DFT results

Q: What does HSE06 give for NbVN2 (niobium vanadium nitride) (Imm2) ([001] axis strained uniaxially by +1.2%)?
A: The density of states within about 0.2 eV of the Fermi energy is 0.041 states/eV per atom.

Task: estimate the PBEsol result for chromium monoboride (CrB) (Cmcm).
Answer: E_f -0.58 eV per atom
Experiment gives it a formation enthalpy of -75.4 kJ/mol (orthorhombic).

Task: estimate the r2SCAN+rVV10 result for ordered CdTe0.25Se0.75 (Pmm2).
Answer: electron effective mass along the a axis 0.098 m_e, m_e* along c 0.10 m_e and electron m* (∥ b) 0.10 m_e

Q: What does r²SCAN give for Li3IO4 (Pmn21)?
A: The n-type DOS effective mass is 3.1 m_e, the conduction band effective density of states N_c at 300 K is 1.3e+20 per cm³, the energy distance from the lowest conduction band to the next is 0.00 eV, the hole effective mass is 5.0 m_e, the m_dh* is 9.3 m_e and the 300 K effective density of valence-band states N_V is 7.1e+20 per cm³.

Task: estimate the PBEsol result for I_S (next to 4 Cu) in NaCu4S4 (sodium copper sulfide) (P-3m1) (with 25% iodine).
Answer: doped-site bond distance d_avg, averaged over the 4 nearest neighbours 2.825 Å and relative variation of the volume per atom 12.08 %

Task: estimate the r²SCAN result for calcite-type vanadium borate.
Answer: E_f -2.64 eV per atom

Task: estimate the PET-OMAD-S (machine-learned potential) result for the (001) surface of YPt4Ge (yttrium platinum germanide) (Pmma) (6.8 Å thick film).
Answer: E_surf 0.94 J/m^2

Q: What does r²SCAN give for Zr5Al2Te2 (zirconium aluminum telluride) (Cmce)?
A: The calculated E_g (with SOC) is 0.00 eV.

Q: What does r²SCAN give for Er3GaS6 (erbium gallium sulfide) (Cmc21) (at a temperature of 300 K)?
A: The ω at 50% κ_ph accumulation (100 nm grains) is 45 cm-1 and the ω at 90% κ_ph accumulation (100 nm grains) is 117 cm-1.

Q: What does r²SCAN give for the (100) surface of MnRh3IrGa3 (Fd-3m)?
A: The E_surf is 2.19 J/m^2.

Task: estimate the r2SCAN+rVV10 result for Sr4SnTe5 (strontium tin telluride) (I4/mmm).
Answer: energy spacing of the two uppermost valence bands 1.07 eV

Task: estimate the HSE06 result for β-zinc phosphate (P21/c).
Answer: calculated energy gap 5.51 eV

Q: What does r²SCAN give for the Sr-Ni-Cu compound Sr2Ni5Cu5 (Pmmm)?
A: The nearest-neighbour Ni–Ni distance is 2.39 Å, the first-neighbor distance r(Ni–Cu) is 2.43 Å and the first-neighbor distance r(Sr–Ni) is 2.91 Å.

Q: What does r²SCAN give for the Co-Al compound Co17Al15 (P4/mmm)?
A: The maximum atomic magnetic moment μ_max is 2.18 μ_B, the magnetic polarization J is 0.00 T, the abs(P(E_F)) is 0.00 % and the E(lowest non-FM order) − E(FM) is -5 meV per magnetic atom.

Q: What does r2SCAN+rVV10 give for a dilute Nb solute in EuOI (P4/nmm) (remark: it replaces Eu; with a chemical potential of -5.3 eV for the replaced atom)?
A: The ΔH_sol (elemental solute reference) is -6.10 eV.

Task: estimate the PBEsol+DMFT result for TiTe (Pnma).
Answer: maximum PM-phase persistent d-shell moment 0.259 μ_B, largest unscreened (instantaneous) d-shell local moment 1.707 μ_B and mass enhancement m*/m 1.355